Task: estimate the DFT (r2SCAN) result for CuAu2 (I4/mmm).
Answer: ΔH_f -0.05 eV atom⁻¹

Task: estimate the r2SCAN+rVV10 result for Cs₃S₆Tb₂Tm (C2/m).
Answer: ΔH_f -2.17 eV atom⁻¹

Q: What does DFT-PBEsol give for C₁₆Nb₇ScZr₈ (P1̄)?
A: The ΔH_f is -0.80 eV atom⁻¹.

Q: What does DFT-PBEsol give for ordered Sr₀.₅Ca₁.₅Pd₂CuGe₃ (Cm)?
A: The ΔH_f is -0.63 eV atom⁻¹.

Task: estimate the DFT (r2SCAN) result for ordered Sr₀.₅Ca₁.₅AgPd (P4̄m2).
Answer: ΔH_f -0.45 eV atom⁻¹

Q: What does r2SCAN+rVV10 give for ordered Y₂Se₀.₂₅S₀.₇₅ (R3̄m)?
A: The ΔH_f is -1.45 eV atom⁻¹.

Task: estimate the r2SCAN+rVV10 result for Ba6Te3SeS2 (C2/m).
Answer: ΔH_f -2.25 eV atom⁻¹

Task: estimate the DFT (r2SCAN) result for ClScSe (Pmmn) (remark: doubtful: it includes the strain energy of another functional's geometry).
Answer: ΔH_f -2.19 eV atom⁻¹

Q: What does DFT (r2SCAN) give for FeNi₁₄Si (P4/mmm)?
A: The ΔH_f is -0.11 eV atom⁻¹.

Task: estimate the DFT (r2SCAN) result for MgPd₅Se (P4/mmm).
Answer: ΔH_f -0.44 eV atom⁻¹

Task: estimate the r2SCAN+SOC result for In₂TaTi₃ (P4/mmm).
Answer: ΔH_f -0.20 eV atom⁻¹

Task: estimate the r2SCAN+rVV10 result for boron oxide (Cmcm).
Answer: ΔH_f -2.54 eV atom⁻¹
Experimentally, B2O3 (phase not stated) has a formation enthalpy of -1272.8 kJ/mol, or -2.6383 eV/atom (298 K, crystalline).

Task: estimate the r2SCAN+rVV10 result for AgCl₆Fr₂Sb (Fm3̄m).
Answer: ΔH_f -1.57 eV atom⁻¹

Q: What does DFT (r2SCAN) give for tin tungstate (P2₁/c)?
A: The ΔH_f is -2.00 eV atom⁻¹.
In experiments on SnWO4 (phase not stated), the formation enthalpy is -1163 kJ/mol (298 K).

Q: What does DFT (r2SCAN) give for AgCdPt₃ (P2/m)?
A: The ΔH_f is -0.16 eV atom⁻¹.

Task: estimate the vdW-DF result for O₈Si₃Sr₂ (C2/m) (remark: doubtful: it includes the strain energy of another functional's geometry).
Answer: ΔH_f -2.81 eV atom⁻¹

Task: estimate the r2SCAN+U result for YbMn4Cm3O12 (Pm).
Answer: ΔH_f -2.87 eV atom⁻¹

Q: What does DFT (r2SCAN) give for AgAuCuPd (P4mm)?
A: The ΔH_f is -0.10 eV atom⁻¹.

Q: What does r2SCAN+rVV10 give for CdCl₆CsY (P312)?
A: The ΔH_f is -2.21 eV atom⁻¹.

Task: estimate the DFT (r2SCAN) result for CoFe₂ (I4/mmm).
Answer: ΔH_f -0.17 eV atom⁻¹

Task: estimate the DFT (r2SCAN) result for ordered MgS₀.₅Se₀.₂₅Te₀.₂₅ (P4̄m2).
Answer: ΔH_f -1.42 eV atom⁻¹

Q: What does LDA+SOC give for CdPt₅ (P4/mmm) (remark: doubtful: it includes the strain energy of another functional's geometry)?
A: The ΔH_f is -0.07 eV atom⁻¹.

Task: estimate the DFT (r2SCAN) result for CrN₃Sr₂ (P1̄).
Answer: ΔH_f -1.09 eV atom⁻¹

Task: estimate the DFT (r2SCAN) result for Ag₃Pt₅ (C2/m).
Answer: ΔH_f -0.01 eV atom⁻¹